First-principles data

Ti3SnC [Pm-3m] was studied in rSCAN, where its unit cell volume equals 75.54 Å³ and its number of atoms in the cell equals 5.

Within r2SCAN, Ba2OBr2 [Ibam] is found to have a unit cell volume of 636.0 Å³ and a number of atoms in the cell of 20.

Ta2VRu5 [Pbam] was studied in PBEsol, where its unit cell volume (16 atoms) equals 229.9 Å³ and its volume per atom equals 14.37 Å³.

Ni3NCl2I [Pm] was studied in PBEsol, where its unit cell volume (7 atoms) equals 126.7 Å³.

gadolinium monoxide [P3m1] was studied in r2SCAN+rVV10, where its unit cell volume equals 420.5 Å³ and its number of formula units Z equals 12.

Within MACE-MPA-0 (machine-learned potential), Ti5Ni3 [P4/mmm] is found to have a unit cell volume of 115.9 Å³ and a number of atoms in the cell of 8.

ordered Si0.5Ge2.5Sb4 [Cc] was studied in r2SCAN, where its unit cell volume (56 atoms) equals 1753 Å³.

neodymium orthoferrite perovskite was studied in PBEsol, where its unit cell volume equals 232.4 Å³ and its number of atoms in the cell equals 20.

Within HISS, NaNi2Ga [P6_3/mmc] is found to have a unit cell volume (8 atoms) of 143.4 Å³.

Cd4SnTe5 [R-3m] was studied in r2SCAN, where its unit cell volume (hexagonal axes, 30 atoms) equals 864.8 Å³.

ZnS3 [P-4m2] was studied in PBE, where its unit cell volume equals 73.59 Å³ and its number of atoms in the cell equals 4.

calcium sulfate [F-43m] was studied in PBE, where its unit cell volume (24 atoms) equals 619.6 Å³ and its volume per atom equals 25.82 Å³.